First-principles data

| Formula | Space group | Case | Theory | Result |
|---|---|---|---|---|
| B7CoHf3 | Cmcm | - | r2SCAN | average volume per atom 10 Å³/atom |
| WMoTe2S2 | Pmma | (100) surface | r2SCAN+rVV10 | E_surf 0.2 J m⁻² |